DFT results

formula  symmetry  functional  result
BaSrCu4O4  I-4m2  GGA-PBE  unit cell volume 322.8 Å³; number of atoms in the cell 20
TaZr2S6  P-3m1, trigonal  HSE06+D3(BJ)  cell volume V 181.3 Å³; number of atoms in the cell 9
Ba4Ge2SeS7  P1, triclinic  PET-OMat-S (machine-learned potential)  cell volume 412.4 Å³; number of formula units Z 1
CdI2-type SiS2  -  optB88-vdW  cell volume 55.23 Å³; number of formula units Z 1; volume per atom 18.41 Å³